First-principles data

Calculations on Fe2Ni8As in C2/m with DFT (r2SCAN) yield a mean atoms-in-molecules (AIM) charge on Fe of 0.46 e, a mean atoms-in-molecules (AIM) charge on Ni of -0.08 e and a mean atoms-in-molecules (AIM) charge on As of -0.26 e.